DFT results

* 1T-Ta2CS2: r2SCAN+rVV10 ρ_calc 9.08 g cm⁻³, signed distance to the hull of all other phases (positive above) -41 meV atom⁻¹, atomization energy per atom 7.19 eV atom⁻¹, D(EF) 0.26 per eV per atom
* LiGaI2 (space group P21/m): r2SCAN+rVV10 theoretical energy gap 1.27 eV
* cubic K3Sb (space group Fm-3m): PBEsol lowest ω_opt(Γ) (< 0 if imaginary) 63.80 cm-1
* wurtzite MgTe (space group P63mc): PW91 theoretical energy gap 2.40 eV; vs observed: band gap 3.49 eV (β, wurtzite, direct)
* Ba2UHfO6 (space group Fm-3m): r2SCAN ρ_calc 8.13 g cm⁻³, atomization energy per atom 6.80 eV atom⁻¹
* RaGe(BO3)2 (space group R-3): r2SCAN pressure derivative of the highest zone-centre vibrational frequency 6.77 cm⁻¹ per GPa, Grüneisen constant of the highest-wavenumber vibration at the Brillouin zone centre 0.58, frequency–pressure slope of the highest-lying Raman line 6.79 cm⁻¹ per GPa, lowest mode Grüneisen parameter among Γ-point phonons above 50 cm⁻¹ -1.14, hydrostatic bulk modulus 106 GPa, highest Γ-point phonon frequency without LO–TO splitting 1235 cm-1
* PtAu3 (space group R-3m): r2SCAN+rVV10 formation energy 0.01 eV atom⁻¹
* CaIrAs (space group P213): r2SCAN current spin polarisation (positive for majority spin) 0.0 %